Computed values

When Si(OH)₂F₂ (P2₁/c, No. 14) is calculated with r²SCAN+rVV10, the mass density is 3.02 g/cm³, the signed distance to the hull of all other phases (positive above) is 21 meV/atom and the cohesive energy is 4.76 eV/atom. When Cs2NiSb2 (Ibam) is calculated with r2SCAN meta-GGA, the mass density is 4.57 g/cm³, the signed distance to the hull of all other phases (positive above) is 168 meV/atom, the cohesive energy is 2.55 eV/atom and the D(E_F) is 0.84 per eV per atom. When Li₄PtH₄ (I4/m, No. 87) is calculated with r²SCAN+rVV10, the mass density is 4.62 g/cm³, the signed distance to the hull of all other phases (positive above) is 79 meV/atom, the cohesive energy is 2.87 eV/atom and the D(E_F) is 0.17 per eV per atom. We ran DFT (PBE) on HfCo₄Ge₂ (P4₂/mnm, No. 136) and found that its mass density is 10.04 g/cm³, its signed distance to the hull of all other phases (positive above) is 72 meV/atom, its cohesive energy is 5.16 eV/atom and its D(E_F) is 0.89 per eV per atom. When Li₇Co₃O₁₀ (C2/m, No. 12) is calculated with r²SCAN+U, the mass density is 4.01 g/cm³ and the signed distance to the hull of all other phases (positive above) is 33 meV/atom. When Ti₂CSb (P6₃/mmc, No. 194) is calculated with DFT (PBEsol), the mass density is 6.55 g/cm³ and the D(E_F) is 0.64 per eV per atom. When RbRaTeI (F4̄3m, No. 216) is calculated with r2SCAN meta-GGA, the mass density is 4.65 g/cm³, the signed distance to the hull of all other phases (positive above) is 81 meV/atom and the cohesive energy is 3.22 eV/atom. We ran r2SCAN meta-GGA on LaPt₂ (I4₁/amd, No. 141) and found that its mass density is 12.63 g/cm³, its signed distance to the hull of all other phases (positive above) is 83 meV/atom, its cohesive energy is 6.18 eV/atom and its D(E_F) is 0.40 per eV per atom. When GeP₂ (Pmc2₁, No. 26) is calculated with r2SCAN meta-GGA, the mass density is 3.16 g/cm³ and the cohesive energy is 3.56 eV/atom. We ran r²SCAN+U on Cr2O3F (Cc) and found that its mass density is 4.75 g/cm³ and its D(E_F) is 0.232 per eV per atom. When Zr3I4Br2 (Cm) is calculated with vdW-DF-cx, the mass density is 6.13 g/cm³. In the lab, Li2MoO4 (R-3) shows a density of 3.03 g/cm³ (single crystal). We ran r2SCAN meta-GGA on spinel-type Li₂MoO₄ and found that its mass density is 3.88 g/cm³, its signed distance to the hull of all other phases (positive above) is 15 meV/atom and its cohesive energy is 5.19 eV/atom.